With r2SCAN, we obtain for Ca2La (space group Cmcm) a stiffness coefficient c44 of 9.5 GPa, a stiffness coefficient c55 of 10.6 GPa and a stiffness coefficient c66 of 10.1 GPa.
With r2SCAN, we obtain for MgPtCuZn (space group F-43m, No. 216) a Fermi-level DOS projected onto Pt 5d orbitals (per eV per Pt atom) of 0.22, a Fermi-level DOS projected onto Cu 3d orbitals (per eV per Cu atom) of 0.078 and a Fermi-level DOS projected onto Zn 3d orbitals (per eV per Zn atom) of 0.007.